CuTe4Zr2 [Fd-3m, no. 227] by r²SCAN -> formation energy per atom -0.85 eV per atom
Ti2CN [R-3m] by MACE-MPA-0 (machine-learned potential) -> formation energy per atom -1.37 eV per atom